* VTl₂F₄ (I4/mmm), +1.6% (001) biaxial strain: PBEsol+DMFT largest lasting moment of a d shell in the paramagnet 2.957 μB, largest instantaneous moment of a d shell 2.998 μB
* TaNiCo₂Cu₂ (Imm2): PBEsol+DMFT largest lasting moment of a d shell in the paramagnet 0.426 μB, largest instantaneous moment of a d shell 1.478 μB, mass enhancement of the quasiparticles 1.664
* TiIrCo (P6₃/mmc): PBEsol+DMFT largest lasting moment of a d shell in the paramagnet 0.187 μB, largest instantaneous moment of a d shell 1.592 μB, mass enhancement of the quasiparticles 1.257
* FeIr₂(001) slab (C2/m), film 12.1 angstroms in thickness: PBEsol+DMFT (remark: not the ground state) largest lasting moment of a d shell in the paramagnet 2.447 μB, largest instantaneous moment of a d shell 2.748 μB
* Co4Fe4Pd3PtNi4 (C2/m): PBEsol+DMFT largest lasting moment of a d shell in the paramagnet 2.539 μB, largest instantaneous moment of a d shell 2.763 μB
* Nb₂W(001) slab (I4/mmm), film 14.6 angstroms in thickness: PBEsol+DMFT largest lasting moment of a d shell in the paramagnet 0.244 μB, largest instantaneous moment of a d shell 1.786 μB, mass enhancement of the quasiparticles 1.110
* ScCo₂Sn (Pm-3m): PBEsol+DMFT largest lasting moment of a d shell in the paramagnet 0.389 μB, largest instantaneous moment of a d shell 1.405 μB, mass enhancement of the quasiparticles 1.714
* K₂Pd₃Te₄ (Fmmm): PBEsol+DMFT largest lasting moment of a d shell in the paramagnet 0.015 μB, largest instantaneous moment of a d shell 0.711 μB
* FeCo₆P₄ (P-6m2): PBEsol+DMFT (remark: not the ground state) largest lasting moment of a d shell in the paramagnet 2.415 μB, largest instantaneous moment of a d shell 2.636 μB
* yttrium nickel borocarbide (I4/mmm): PBEsol+DMFT largest lasting moment of a d shell in the paramagnet 0.064 μB, largest instantaneous moment of a d shell 1.044 μB, mass enhancement of the quasiparticles 1.163
* Sr3VSi2O8 (P-3m1), neutral Sr vacancy (6-fold site), 42-atom cell: PBEsol+DMFT largest lasting moment of a d shell in the paramagnet 2.942 μB, largest instantaneous moment of a d shell 3.017 μB
* ReRu₂Sb (I4/mmm): PBEsol+DMFT largest lasting moment of a d shell in the paramagnet 0.216 μB, largest instantaneous moment of a d shell 1.497 μB, mass enhancement of the quasiparticles 1.215